| formula | symmetry | system | theory | remark | result |
|---|---|---|---|---|---|
| Cu2AlNi | No. 119 | - | PBEsol | - | lowest optical phonon at the zone centre (negative if imaginary) 170.0 cm⁻¹; resistivity from phonons at 300 K (in the basal plane) 6.765 μΩ cm; resistivity from phonons at 300 K (along c) 4.421 μΩ cm; electron-phonon coupling constant λ 0.229; electrons' mean free path at 300 K 14.90 nm |
| FeTi4 | No. 87 | -0.8% isotropic strain within the (001) plane | PBEsol | - | lowest optical phonon at the zone centre (negative if imaginary) 94.05 cm⁻¹ |
| AlZr3C | No. 221 | - | N12 | - | lowest optical phonon at the zone centre (negative if imaginary) 201.0 cm⁻¹ |
| ilmenite-type TiNiO3 | - | +1.5% axial strain in the [1-100] direction | rigid-ion Morse (force field) | not the ground state | lowest optical phonon at the zone centre (negative if imaginary) 156.9 cm⁻¹ |